DFT results

At the r2SCAN level, Nb₇As₄ (space group C2/m) shows an elastic constant (C46) of 16.9 GPa.
According to r2SCAN, TiZn (space group Pmma) has an elastic constant (C44) of 33.6 GPa, an elastic constant (C55) of 47.4 GPa and an elastic constant (C66) of 74.1 GPa.
At the r2SCAN level, BaSc3(BO3)4 (space group R32) shows an elastic constant (C11) of 260 GPa, an elastic constant (C12) of 124 GPa, an elastic constant (C13) of 96.1 GPa, an elastic constant (C33) of 134 GPa, an elastic constant (C44) of 46.7 GPa and an elastic constant (C14) of 24.3 GPa.
According to r2SCAN, SrIrCuGa (space group R3m) has an elastic constant (C11) of 163 GPa, an elastic constant (C12) of 94.3 GPa, an elastic constant (C13) of 25.9 GPa, an elastic constant (C33) of 107 GPa, an elastic constant (C44) of 14.3 GPa and an elastic constant (C14) of 0.6 GPa.
According to r2SCAN, ZrNiGe half-Heusler has an elastic constant (C11) of 269 GPa, an elastic constant (C12) of 90.1 GPa and an elastic constant (C44) of 87.4 GPa.
According to r2SCAN, SrZnSn(PO4)2 (space group P-1) has an elastic constant (C11) of 94.7 GPa, an elastic constant (C12) of 34.4 GPa, an elastic constant (C13) of 27.2 GPa, an elastic constant (C22) of 75.0 GPa, an elastic constant (C23) of 27.5 GPa and an elastic constant (C33) of 76.1 GPa.
According to r2SCAN, SrRuSi₂ (space group P2₁/m) has an elastic constant (C44) of 63.8 GPa, an elastic constant (C55) of 54.4 GPa, an elastic constant (C66) of 68.2 GPa, an elastic constant (C15) of -6.3 GPa, an elastic constant (C25) of 14.7 GPa and an elastic constant (C35) of -11.1 GPa.
According to r2SCAN, PdPtGa2 (space group P21) has an elastic constant (C44) of 61.8 GPa, an elastic constant (C55) of 61.3 GPa, an elastic constant (C66) of 62.0 GPa, an elastic constant (C15) of 5.4 GPa, an elastic constant (C25) of 0.2 GPa and an elastic constant (C35) of 0.6 GPa.
According to r2SCAN, Ca3Au4Zn2 (space group C2/m) has an elastic constant (C44) of 20.8 GPa, an elastic constant (C55) of 24.9 GPa, an elastic constant (C66) of 25.3 GPa, an elastic constant (C15) of -6.5 GPa, an elastic constant (C25) of -17.3 GPa and an elastic constant (C35) of -11.9 GPa.
According to r2SCAN+rVV10, C₁₈H₁₆BrN (space group P-1) has an elastic constant (C24) of 0.8 GPa, an elastic constant (C25) of -0.2 GPa, an elastic constant (C26) of 0.5 GPa, an elastic constant (C34) of 0.0 GPa, an elastic constant (C35) of 2.3 GPa and an elastic constant (C36) of -0.6 GPa.
According to r2SCAN, In₇Cr₉S₂₄ (space group Cm) has an elastic constant (C46) of 9.4 GPa.
According to r2SCAN, Pt₁₂Zn₃Ge (space group P4/mmm) has an elastic constant (C11) of 303 GPa, an elastic constant (C12) of 205 GPa, an elastic constant (C13) of 199 GPa, an elastic constant (C33) of 300 GPa, an elastic constant (C44) of 88.4 GPa and an elastic constant (C66) of 102 GPa.
According to r2SCAN+rVV10, Sr₈AsN₄ (space group C2/m) has an elastic constant (C44) of 9.2 GPa, an elastic constant (C55) of 10.9 GPa, an elastic constant (C66) of 21.7 GPa, an elastic constant (C15) of -2.4 GPa, an elastic constant (C25) of 3.6 GPa and an elastic constant (C35) of 1.5 GPa.
At the r2SCAN+rVV10 level, Sc₄SnTe₃ (space group I4/mmm) shows an elastic constant (C11) of 171 GPa, an elastic constant (C12) of 20.7 GPa, an elastic constant (C13) of 21.4 GPa, an elastic constant (C33) of 148 GPa, an elastic constant (C44) of 26.5 GPa and an elastic constant (C66) of 26.7 GPa.
According to r2SCAN, Sc₂ReB₆ (space group Pbam) has an elastic constant (C44) of 199 GPa, an elastic constant (C55) of 213 GPa and an elastic constant (C66) of 227 GPa.
According to r2SCAN, Ca₃Lu₄O₉ (space group R3) has an elastic constant (C15) of -2.1 GPa.
At the r2SCAN level, Ni4Sb3Te5 (space group R3) shows an elastic constant (C11) of 143 GPa, an elastic constant (C12) of 48.8 GPa, an elastic constant (C13) of 58.8 GPa, an elastic constant (C33) of 136 GPa, an elastic constant (C44) of 53.5 GPa and an elastic constant (C14) of 5.4 GPa.
At the r2SCAN level, Hf₂WGa₂ (space group P4/mbm) shows an elastic constant (C11) of 279 GPa, an elastic constant (C12) of 141 GPa, an elastic constant (C13) of 103 GPa, an elastic constant (C33) of 247 GPa, an elastic constant (C44) of 130 GPa and an elastic constant (C66) of 109 GPa.
At the r2SCAN level, Zr₆IrN (space group P-1) shows an elastic constant (C24) of -14.0 GPa, an elastic constant (C25) of 11.6 GPa, an elastic constant (C26) of -1.0 GPa, an elastic constant (C34) of 4.5 GPa, an elastic constant (C35) of 11.7 GPa and an elastic constant (C36) of 3.1 GPa.
At the r2SCAN+rVV10 level, PtIrS4 (space group C2/m) shows an elastic constant (C11) of 97.1 GPa, an elastic constant (C12) of 38.2 GPa, an elastic constant (C13) of 58.1 GPa, an elastic constant (C22) of 223 GPa, an elastic constant (C23) of 78.8 GPa and an elastic constant (C33) of 143 GPa.
At the r2SCAN level, Zr₄Ga₃Ge (space group Pmm2) shows an elastic constant (C11) of 224 GPa, an elastic constant (C12) of 101 GPa, an elastic constant (C13) of 49.5 GPa, an elastic constant (C22) of 187 GPa, an elastic constant (C23) of 69.5 GPa and an elastic constant (C33) of 286 GPa.
At the r2SCAN+U level, CeNbO4 (space group I41/a) (remark: elastically unstable) shows an elastic constant (C16) of -42.9 GPa.
At the r2SCAN+rVV10 level, ScOBr (space group Pmmn) shows an elastic constant (C44) of 9.2 GPa, an elastic constant (C55) of 14.3 GPa and an elastic constant (C66) of 57.6 GPa.
According to r2SCAN+U, U₂O(PO₄)₂ (space group Cmce) has an elastic constant (C11) of 202 GPa, an elastic constant (C12) of 65.9 GPa, an elastic constant (C13) of 77.1 GPa, an elastic constant (C22) of 231 GPa, an elastic constant (C23) of 138 GPa and an elastic constant (C33) of 219 GPa.